Compound & Space group & System & Functional & Result & expt. \\
\hline
Mn$_{3}$Ni$_{4}$Ga & I4/mmm, No. 139 & - & DFT-r2SCAN & convex hull distance ΔE$_{hull}$ 17 meV/atom; crystal binding energy relative to isolated atoms 4.22 eV per atom; total density of states (TDOS) at E$_{F}$ 0.38 per eV per atom; unrenormalized Sommerfeld coefficient γ$_{0}$ 7.20 mJ/(mol K²); density 7.97 g/cm3 & - \\
Ba2RhRuO6 & C2/m & - & DFT-r2SCAN & convex hull distance ΔE$_{hull}$ 45 meV/atom; crystal binding energy relative to isolated atoms 5.22 eV per atom; total density of states (TDOS) at E$_{F}$ 0.10 per eV per atom; unrenormalized Sommerfeld coefficient γ$_{0}$ 2.3 mJ/(mol K²); density 7.35 g/cm3 & - \\
CdHfO$_{3}$ & Pnma, No. 62 & - & r²SCAN, harmonic, at constant volume & harmonic heat capacity C$_{V}$ at 298 K (r2SCAN) 101.5 J/(mol K) & - \\
Ti$_{5}$Nb$_{2}$O$_{14}$ & Cmmm, No. 65 & - & r²SCAN+U & convex hull distance ΔE$_{hull}$ 7 meV/atom; total density of states (TDOS) at E$_{F}$ 0.14 per eV per atom; unrenormalized Sommerfeld coefficient γ$_{0}$ 6.9 mJ/(mol K²); density 4.69 g/cm3 & - \\
CdFe$_{3}$N$_{4}$ & Pc, No. 7 & - & PBEsol+DMFT & Sommerfeld parameter γ 20.672 mJ/(mol K²) & - \\
Rb$_{3}$Li$_{2}$HgF$_{8}$ & P-3m1, No. 164 & - & DFT-r2SCAN & convex hull distance ΔE$_{hull}$ 64 meV/atom; crystal binding energy relative to isolated atoms 3.42 eV per atom; total density of states (TDOS) at E$_{F}$ 0.60 per eV per atom; unrenormalized Sommerfeld coefficient γ$_{0}$ 19.7 mJ/(mol K²); density 4.34 g/cm3; formation enthalpy with spin-orbit coupling -2.499 eV per atom & - \\
La$_{2}$Au$_{4}$GeSi$_{3}$ & P-4m2, No. 115 & - & DFT-r2SCAN & convex hull distance ΔE$_{hull}$ 20 meV/atom; crystal binding energy relative to isolated atoms 4.61 eV per atom; total density of states (TDOS) at E$_{F}$ 0.29 per eV per atom; unrenormalized Sommerfeld coefficient γ$_{0}$ 6.9 mJ/(mol K²); density 10.11 g/cm3; formation enthalpy with spin-orbit coupling -0.693 eV per atom & - \\
Y$_{6}$Rh$_{5}$Zn & Immm, No. 71 & - & DFT-r2SCAN & convex hull distance ΔE$_{hull}$ 20 meV/atom; crystal binding energy relative to isolated atoms 5.23 eV per atom; total density of states (TDOS) at E$_{F}$ 0.50 per eV per atom; unrenormalized Sommerfeld coefficient γ$_{0}$ 14.0 mJ/(mol K²); density 7.58 g/cm3 & - \\
Cu3SiS4 & I-42m & - & a learned potential, quasi-harmonic to first order, at constant pressure, without any electrons' part, on a structure that the potential relaxed and DFT didn't & MLIP-predicted specific heat at constant pressure at 300 K 176.8 J/(mol K) & - \\
LaNiPt$_{2}$Al$_{4}$ & R-3m, No. 166 & - & DFT-r2SCAN & convex hull distance ΔE$_{hull}$ 107 meV/atom; crystal binding energy relative to isolated atoms 5.20 eV per atom; total density of states (TDOS) at E$_{F}$ 0.56 per eV per atom; unrenormalized Sommerfeld coefficient γ$_{0}$ 10.56 mJ/(mol K²); density 8.25 g/cm3; formation enthalpy with spin-orbit coupling -0.897 eV per atom & - \\
FeNi$_{2}$Te$_{4}$ & C2/m, No. 12 & +3% (001) biaxial strain & PBEsol+DMFT & Sommerfeld parameter γ 25.130 mJ/(mol K²) & - \\
YSc$_{15}$Zr$_{4}$ & P4/mmm, No. 123 & - & DFT-r2SCAN & convex hull distance ΔE$_{hull}$ 81 meV/atom; crystal binding energy relative to isolated atoms 4.29 eV per atom; total density of states (TDOS) at E$_{F}$ 0.93 per eV per atom; unrenormalized Sommerfeld coefficient γ$_{0}$ 44.0 mJ/(mol K²); density 3.76 g/cm3 & - \\
Sr$_{2}$ZrPt$_{4}$Sn$_{3}$ & P-4m2, No. 115 & - & DFT-r2SCAN & convex hull distance ΔE$_{hull}$ 101 meV/atom; crystal binding energy relative to isolated atoms 5.07 eV per atom; total density of states (TDOS) at E$_{F}$ 0.54 per eV per atom; unrenormalized Sommerfeld coefficient γ$_{0}$ 12.6 mJ/(mol K²); density 10.05 g/cm3; formation enthalpy with spin-orbit coupling -0.867 eV per atom & - \\
MgGeP2 & I-42d & - & PET-OMAD-S (machine-learned potential) & α$_{V}$/3 (300 K) 3.950 ppm/K; thermodynamic Grüneisen parameter γ$_{th}$ at 300 K 0.478; isobaric heat capacity at 300 K 87.52 J/(mol K); entropy at 298.15 K 105.96 J/(mol K) & - \\
Ba$_{2}$SnS$_{4}$ & P2$_{1}$/c, No. 14 & - & r²SCAN, harmonic & upper bound over lower bound of the lowest forbidden phonon frequency range (DFT-r2SCAN, 1 if there is none) 1.06; vibrational zero-point energy at the r²SCAN level 29.8 meV/atom; vib. entropy (298 K, r2SCAN) 265.3 J/(mol K) & - \\
MgMo$_{2}$Rh$_{3}$ & P4/mmm, No. 123 & - & DFT-r2SCAN & convex hull distance ΔE$_{hull}$ 38 meV/atom; crystal binding energy relative to isolated atoms 5.15 eV per atom; total density of states (TDOS) at E$_{F}$ 0.60 per eV per atom; unrenormalized Sommerfeld coefficient γ$_{0}$ 8.46 mJ/(mol K²); density 9.94 g/cm3 & - \\
La$_{2}$CuGa$_{7}$ & P4mm, No. 99 & - & DFT-r2SCAN & convex hull distance ΔE$_{hull}$ 0.0 meV/atom; crystal binding energy relative to isolated atoms 3.76 eV per atom; total density of states (TDOS) at E$_{F}$ 0.23 per eV per atom; unrenormalized Sommerfeld coefficient γ$_{0}$ 5.5 mJ/(mol K²); density 6.99 g/cm3 & - \\
Ru & - & - & r²SCAN with the coupling to phonons & r2SCAN electronic specific heat coefficient γ, including any spin-orbit correction 2.67 mJ/(mol K²) & Sommerfeld coefficient = 2.8 mJ/(mol K²) (A3) \\
SeO2 & P42/mbc & - & r²SCAN+rVV10 & Cv (T = 50 K) 12.3 J/(mol K); Cv (T = 100 K) 27.6 J/(mol K); Cv (T = 200 K) 46.2 J/(mol K); Cv (T = 298 K) 56.4 J/(mol K); Cv (T = 600 K) 68.4 J/(mol K); Cv (T = 1000 K) 72.3 J/(mol K) & heat capacity = 58 J/(mol K) \\
Pd3BiTe & P2/m & - & DFT-r2SCAN & convex hull distance ΔE$_{hull}$ 91 meV/atom; crystal binding energy relative to isolated atoms 3.62 eV per atom; total density of states (TDOS) at E$_{F}$ 0.58 per eV per atom; unrenormalized Sommerfeld coefficient γ$_{0}$ 6.90 mJ/(mol K²); density 9.98 g/cm3; formation enthalpy with spin-orbit coupling -0.218 eV per atom & - \\
LaRhSn$_{3}$ & P2/m, No. 10 & - & DFT-r2SCAN & convex hull distance ΔE$_{hull}$ 26 meV/atom; crystal binding energy relative to isolated atoms 4.51 eV per atom; total density of states (TDOS) at E$_{F}$ 0.48 per eV per atom; unrenormalized Sommerfeld coefficient γ$_{0}$ 5.65 mJ/(mol K²); density 7.73 g/cm3; formation enthalpy with spin-orbit coupling -0.682 eV per atom & - \\
Ag$_{2}$Cu$_{2}$O$_{3}$ & I4$_{1}$/amd, No. 141 & - & DFT-r2SCAN & lattice vibrational entropy at 50 K 28.0 J/(mol K); lattice vibrational entropy at 100 K 70.0 J/(mol K); lattice vibrational entropy at 200 K 139.3 J/(mol K); lattice vibrational entropy at 298 K 193.2 J/(mol K); lattice vibrational entropy at 600 K 302.4 J/(mol K); lattice vibrational entropy at 1000 K 388.5 J/(mol K) & - \\
TlAg$_{2}$RuBr$_{8}$ & P2/m, No. 10 & - & r²SCAN+rVV10 & convex hull distance ΔE$_{hull}$ 1 meV/atom; crystal binding energy relative to isolated atoms 2.75 eV per atom; total density of states (TDOS) at E$_{F}$ 0.27 per eV per atom; unrenormalized Sommerfeld coefficient γ$_{0}$ 7.6 mJ/(mol K²); density 5.83 g/cm3; formation enthalpy with spin-orbit coupling -0.472 eV per atom & - \\
Ag6TaF12 & R-3 & - & DFT-r2SCAN & lattice vibrational entropy at 50 K 139 J/(mol K); lattice vibrational entropy at 100 K 304 J/(mol K); lattice vibrational entropy at 200 K 543 J/(mol K); lattice vibrational entropy at 298 K 709 J/(mol K); lattice vibrational entropy at 600 K 1022 J/(mol K); lattice vibrational entropy at 1000 K 1260 J/(mol K) & - \\
Ga$_{3}$O$_{3}$(PO$_{4}$) & R3m, No. 160 & - & DFT-r2SCAN & Cv (T = 50 K) 26 J/(mol K); Cv (T = 100 K) 74 J/(mol K); Cv (T = 200 K) 144 J/(mol K); Cv (T = 298 K) 187 J/(mol K); Cv (T = 600 K) 242 J/(mol K); Cv (T = 1000 K) 262 J/(mol K) & - \\
NaYGeO4 & Pnma & - & DFT-r2SCAN & lattice vibrational entropy at 50 K 7.7 J/(mol K); lattice vibrational entropy at 100 K 34.3 J/(mol K); lattice vibrational entropy at 200 K 93.1 J/(mol K); lattice vibrational entropy at 298 K 142.1 J/(mol K); lattice vibrational entropy at 600 K 247.1 J/(mol K); lattice vibrational entropy at 1000 K 332.5 J/(mol K) & - \\
Nb5Mn4Fe & P4/mmm & - & DFT-r2SCAN & crystal binding energy relative to isolated atoms 4.94 eV per atom; total density of states (TDOS) at E$_{F}$ 0.51 per eV per atom; unrenormalized Sommerfeld coefficient γ$_{0}$ 11.9 mJ/(mol K²); density 8.61 g/cm3 & - \\
PdCm$_{2}$O$_{4}$ & Cmce, No. 64 & - & DFT-r2SCAN & convex hull distance ΔE$_{hull}$ 11 meV/atom; crystal binding energy relative to isolated atoms 5.98 eV per atom; total density of states (TDOS) at E$_{F}$ 0.22 per eV per atom; unrenormalized Sommerfeld coefficient γ$_{0}$ 0.64 ×10⁻⁴ k_B/K per atom; density 11.12 g/cm3; net magnetic moment 0.00 μB per formula unit & - \\
Ta$_{2}$Mn$_{3}$Al & Cmmm, No. 65 & +1.2% (001) biaxial strain & PBEsol+DMFT & Sommerfeld parameter γ 34.224 mJ/(mol K²) & - \\
BaRh$_{2}$SnAs & I4mm, No. 107 & - & DFT-r2SCAN & convex hull distance ΔE$_{hull}$ 0.0 meV/atom; crystal binding energy relative to isolated atoms 4.62 eV per atom; total density of states (TDOS) at E$_{F}$ 0.43 per eV per atom; unrenormalized Sommerfeld coefficient γ$_{0}$ 5.15 mJ/(mol K²); density 7.61 g/cm3; formation enthalpy with spin-orbit coupling -0.810 eV per atom & - \\
rhombohedral V$_{2}$O$_{3}$ & - & - & PBEsol+DMFT & Sommerfeld parameter γ 79.40 mJ/(mol K²) & - \\
Y2MgPt3Ge4 & P-4m2 & - & DFT-r2SCAN & convex hull distance ΔE$_{hull}$ 49 meV/atom; crystal binding energy relative to isolated atoms 5.14 eV per atom; total density of states (TDOS) at E$_{F}$ 0.30 per eV per atom; unrenormalized Sommerfeld coefficient γ$_{0}$ 7.0 mJ/(mol K²); density 9.57 g/cm3; formation enthalpy with spin-orbit coupling -0.879 eV per atom & - \\